Calculated properties

Crystal, Space group, Functional, Remark, Total magnetic moment per formula unit [μB]
B2CoHfO6, "R-3, No. 148", HSE06, the magnetic order is undecided, 0.00
tungsten dinitride, "P-6m2, No. 187", r²SCAN, -, 0.00
BaCuO5Ru, "P42/mmc, No. 131", r²SCAN, -, 0.00
KBiF4, P4/mmm, r²SCAN, -, 0.00
Bi6O12Zr, "R-3, No. 148", r2SCAN+rVV10, the magnetic order is undecided, 1.97
Sc2ZrRu, P4/mmm, r²SCAN, -, 0.00
lithium nickelate, "C2/m, No. 12", r²SCAN, the magnetic order is undecided, 0.00
MoS3TeTi, "P3m1, No. 156", LDA, -, 0.00